Calculated properties

Compound	Symmetry	Method	Result
Li2Ti3O7	P21/m	DFT-r2SCAN	depth of the electron polaron state below the conduction band minimum 1.20 eV; E$_{ST}$ (electron) 0.43 eV
Ba3 N2 O12 Si6	P$\bar{3}$, trigonal	DFT-r2SCAN	depth of the electron polaron state below the conduction band minimum 2.66 eV; E$_{ST}$ (electron) 0.18 eV; E$_{ST}$ (electron localised on a metal or metalloid) 0.18 eV
Nb2 O7 Sn2	C2/m, monoclinic	DFT-r2SCAN	depth of the electron polaron state below the conduction band minimum 0.98 eV; E$_{ST}$ (electron) 0.34 eV; energy level below the CBM of an electron self-trapped on Nb 0.98 eV